* tetragonal GaCu4Y2Ge3 in P-4m2: r2SCAN orbital-resolved DOS at EF for Y 4d (eV⁻¹ per Y atom) 0.49, orbital-resolved DOS at EF for Cu 3d (eV⁻¹ per Cu atom) 0.12, orbital-resolved DOS at EF for Ga 4s (eV⁻¹ per Ga atom) 0.072, orbital-resolved DOS at EF for Ga 4p (eV⁻¹ per Ga atom) 0.26, orbital-resolved DOS at EF for Ge 4s (eV⁻¹ per Ge atom) 0.033, orbital-resolved DOS at EF for Ge 4p (eV⁻¹ per Ge atom) 0.33
* MnRh5 in Amm2: r2SCAN formation energy per atom -0.11 eV atom⁻¹
* hexagonal AlZnCe3S7 in P6_3, at 300 kelvin: r2SCAN median mean free path (MFP) of heat-conducting phonons 31 nm, v_median of heat-carrying phonons 2.3 km s⁻¹, thermal-conductivity-weighted median phonon lifetime 12 ps
* tetragonal SrSeO4 in I4_1/amd: vdW-DF-cx (remark: doubtful: it includes the strain energy of another functional's geometry) formation energy per atom -1.78 eV atom⁻¹ [experiment: SrSeO4 (P21/c): formation enthalpy = -1152.7 kJ/mol (single crystal, 298.15 K, derived via ionic enthalpies, possible systematic error, solution calorimetry and solubility)]